Tl (0001) coating on WSi$_2$ (110)
functional: r2SCAN+rVV10
ideal work of separation: 1.42 J m⁻²
adhesion work (no more than twice the surface energy of the metal): 0.94 J m⁻²
equilibrium contact angle: 0 degrees
metal–substrate distance: 2.64 Å

orthorhombic InI (010)/cubic BaZrO$_3$ (100) stack
functional: r2SCAN+rVV10
ideal work of separation: 0.547 J m⁻²
shortest interatomic distance across the interface: 2.55 Å
interfacial dipole energy: 0.647 eV

trigonal Sc$_2$C (01$\bar{1}$1)/orthorhombic PtGe (001) stack
functional: r2SCAN+rVV10
ideal work of separation: 2.99 J m⁻²
shortest interatomic distance across the interface: 1.97 Å
work function difference (film minus the substrate): -1.59 eV

cubic SiGe (110)/cubic Na$_2$Se (110) stack
functional: r2SCAN+rVV10
ideal work of separation: 0.78 J m⁻²
shortest interatomic distance across the interface: 2.39 Å
interfacial dipole energy: 2.05 eV

orthorhombic BaTiO$_3$ (100)/orthorhombic InGaN$_2$ (100) [wurtzite (11-20)] stack
functional: r2SCAN+rVV10
ideal work of separation: 2.69 J m⁻²
shortest interatomic distance across the interface: 1.97 Å
interfacial dipole energy: 0.53 eV

tetragonal ZrAl$_3$ (001)/cubic Pd (100) stack
functional: r2SCAN+rVV10
ideal work of separation: 5.99 J m⁻²
shortest interatomic distance across the interface: 2.50 Å
work function difference (film minus the substrate): -1.00 eV

tetragonal HfH$_2$ (101)/cubic Ar (110) stack
functional: r2SCAN+rVV10
remark: this method failed a lab check: work of separation
ideal work of separation: 0.139 J m⁻²

P63/mmc Hf(10-11) on P31c Si3N4(10-10)
functional: r2SCAN+rVV10
remark: this method failed a lab check: work of separation
ideal work of separation: 4.18 J m⁻²

tetragonal YPO$_4$ (110)/tetragonal SnO$_2$ (101) stack
functional: r2SCAN+rVV10
ideal work of separation: 0.989 J m⁻²
shortest interatomic distance across the interface: 2.15 Å
interfacial dipole energy: -0.380 eV

Pnma Co2Si(101) on F-43m ZnS(110)
functional: r2SCAN+rVV10
remark: this method failed a lab check: work of separation
ideal work of separation: 1.57 J m⁻²

P-3m1 BaMg2As2(0001) on P-3m1 CaCd2P2(0001)
functional: r2SCAN+rVV10
ideal work of separation: 1.58 J m⁻²
shortest interatomic distance across the interface: 2.69 Å
interfacial dipole energy: -0.641 eV

orthorhombic Ru$_2$Si (010)/cubic HfMo$_2$ (110) stack
functional: r2SCAN+rVV10
ideal work of separation: 5.17 J m⁻²
shortest interatomic distance across the interface: 2.42 Å
work function difference (film minus the substrate): 0.739 eV

I-42d CuPN2(110) on Fm-3m LiI(110)
functional: r2SCAN+rVV10
ideal work of separation: 0.49 J m⁻²
shortest interatomic distance across the interface: 1.95 Å
interfacial dipole energy: 0.53 eV

cubic Al (111)/hexagonal Ru (0001) stack
functional: r2SCAN+rVV10
ideal work of separation: 4.42 J m⁻²
shortest interatomic distance across the interface: 2.42 Å
work function difference (film minus the substrate): -1.03 eV

monoclinic Cu$_6$Sn$_5$ (100)/cubic Li$_2$Se (110) stack
functional: r2SCAN+rVV10
remark: this method failed a lab check: work of separation
ideal work of separation: 0.65 J m⁻²

Ru (0001) coating on LaScO$_3$ (100)
functional: r2SCAN+rVV10
remark: this method failed a lab check: a work of adhesion's change between two substrates
ideal work of separation: 1.76 J m⁻²
adhesion work (no more than twice the surface energy of the metal): 1.76 J m⁻²
equilibrium contact angle: 117 degrees